At the r²SCAN level, Cs2TlGaH6 (Fm-3m) shows an E_f of -0.10 eV atom⁻¹.